formula  space group  case  method  remark  result
La1 Mg3 Pt2  Immm  -  r2SCAN  -  V/N 21.6 Å³/atom
kappa-phase Hf9Mo4B  -  -  r2SCAN  -  formation energy per atom -0.19 eV per atom
KBaY(BO3)2  R3m  -  r2SCAN  -  E_hull 0.0 meV atom⁻¹; cohesive energy (E_coh) 6.36 eV per atom; volumetric mass density 4.21 g/cc
Nb6 Sb1 Si1  F4132  -  r2SCAN  -  formation energy per atom -0.39 eV per atom
Mn2 Se1 Te3  Pm  -  r2SCAN+rVV10  -  number of electrons in occupied 4p states per Se atom 4.6; selenium 4p band centre (filled states only, Fermi level at zero) -3.19 eV
Nd2 Pm1 Se6 Tl3  C2/m  -  r2SCAN+rVV10  4f levels left out  computed Eg 1.34 eV
B1 Co4 Y1 (10-11) surface  P6/mmm  terminated by Co over Co and 2 Co  r2SCAN  -  work function Φ 4.58 eV
LaNb2Al4  I4/mmm  -  r2SCAN  -  R(450 nm) 56 %; R(550 nm) 51 %; R(633 nm) 48 %; R(650 nm) 49 %
Ag2 Br2 Hg1 Te1  Cmc21  -  r2SCAN+rVV10  -  computed Eg 1.12 eV
Ba2BiRhO6  Fm-3m  -  r2SCAN  -  400–700 nm absorption cross section per volume of a sphere in water in the small-particle limit 16 μm²/μm³; 700–1350 nm absorption cross section per volume of a sphere in water in the small-particle limit 1.9 μm²/μm³
GaTaO4 (gallium tantalate)  C2/m  -  r2SCAN  -  m*h,b 1.5 m0; effective hole mass along a direction tilted 21° from the normal to the a–b plane 10 m0; hole effective mass at 2° from [10−1] 16 m0
Al1 Li2 O4 Rh1  P2/m  -  HSE06  -  computed Eg 3.64 eV
Ge1 Rh1 Zn1  I4/mmm  -  r2SCAN  -  Vzz(Rh) -3.90 ×10²¹ V/m²; η of the EFG at Rh 0.00; Vzz(Zn) 0.36 ×10²¹ V/m²; η of the EFG at Zn 0.00; unsigned quadrupole coupling constant (QCC) of Zn 1.07 MHz; highest Zn NQR frequency 0.321 MHz
HfZrNb4  F-43m  -  r2SCAN  -  Js 0.082 T; DOS spin polarization at EF -21 %
CoPd9Cu2  P4/mmm  -  r2SCAN with spin–orbit coupling  -  mL(Co) with spins along the c direction 0.084 μB; Co orbital magnetic moment (spin quantization axis along a) 0.080 μB
Mn3Ge  I4/mmm  +0.5% biaxial strain in the (100) plane  r2SCAN  not the ground state  frequency of the lowest Γ-point optical mode (negative values denote imaginary frequencies) 181.3 cm^-1
Ca1 Ir1 Ta1  P4/nmm  -  r2SCAN  -  ħω_p 3.99 eV; root-mean-square Fermi velocity 4.99 ×10⁵ m/s; λ × ρ0 16.0 ×10⁻¹⁶ Ω m²; min. plasma freq. 1.99 eV; ωp,max 4.69 eV; ρλ product along the best axis 11.7 ×10⁻¹⁶ Ω m²
Rh2VAl  P4/mmm  -  r2SCAN  -  computed Eg 0.00 eV
BaSiO3(001) on Ca3WO6(001)  -  -  r2SCAN+rVV10  -  work of separation W_sep 0.871 J m⁻²; closest atomic contact across the interface 2.34 Å; potential step due to the interface dipole -0.461 eV
TaCu2Al  Fm-3m  -  PBEsol  -  electrical resistivity at 300 K 29.1 uOhm cm
Bi1 Cu1 Se2  Pnma  n-type carriers  r2SCAN with spin–orbit coupling  The undoped crystal's own electrons and holes change the coefficient by 10 μV/K or more up to 10¹⁹ per cm³ at 600 K and up to 10²⁰ at 900 K, and the second set's often at heavier doping and lower temperature too. Those values hang on the gap, and on giving electrons and holes the same relaxation time. r2SCAN usually makes a gap too narrow  thermoelectric power (TEP) at 300 K with doping of 1e+18 per cubic centimetre -545 μV K⁻¹; thermoelectric power (TEP) at 300 K with doping of 1e+19 per cubic centimetre -355 μV K⁻¹; thermoelectric power (TEP) at 300 K with doping of 1e+20 per cubic centimetre -198 μV K⁻¹; thermoelectric power (TEP) at 300 K with doping of 1e+21 per cubic centimetre -80 μV K⁻¹
Al1 Cl2 F1  Immm  -  r2SCAN+rVV10  -  density of states effective mass of holes 4.3 m0; Nv at 300 K 2.2e+20 cm^-3; splitting of the top two valence bands 0.27 eV
Ac1 H1 I2  R3m  -  r2SCAN+rVV10  -  electron eff. mass (ab plane) 0.45 m0; electron effective mass along c 2.3 m0
Co9 Mo1 V2  P4/mmm  -  r2SCAN with spin–orbit coupling  -  mL(V) with spins along the c direction -0.013 μB; V orbital magnetic moment (spin quantization axis along a) -0.013 μB
Au1 Cu1 La2  Amm2  -  r2SCAN  -  real relative permittivity (n² − k²) at 633 nm -9.6; ε″(633 nm) 12
Bi1 Cs3 Se3 (111) surface  P213  -  r2SCAN+rVV10  -  surface energy per unit area 0.29 J m⁻²
Ge4 Hf3 Sb4 Zr1  I4mm  -  PBEsol  -  formation energy per atom -0.59 eV per atom
Ba3 Ca1 Ge2  Ibam  free holes  r2SCAN with spin–orbit coupling  The undoped crystal's own electrons and holes change the coefficient by 10 μV/K or more up to 10¹⁸ per cm³ at 300 K, up to 10¹⁹ at 600 K and up to 10²⁰ at 900 K, and the second set's often at heavier doping and lower temperature too. Those values, of which some even have their sign reversed, hang on the gap, and on giving electrons and holes the same relaxation time. r2SCAN usually makes a gap too narrow. HSE06 gives these bands a gap of 0.33 eV  thermoelectric power (TEP) at 900 K with doping of 1e+18 per cubic centimetre -35 μV K⁻¹; thermoelectric power (TEP) at 900 K with doping of 1e+20 per cubic centimetre 205 μV K⁻¹; thermoelectric power (TEP) at 900 K with doping of 1e+21 per cubic centimetre 87 μV K⁻¹
Ag1 O6 P3  P2/m  -  PBEsol  -  harmonic average of the effective mass of holes over crystal directions 1.062 m0
Ag2FeAlO4  P-3m1  -  r2SCAN+U  -  incompressibility 160 GPa
Ag2 F9 Fe1 Rb3  P-3m1  -  r2SCAN+U  -  DOS(EF) 0.18 per eV per atom
F5 Rb4 Tl1  I4  -  PBEsol  -  incompressibility 29 GPa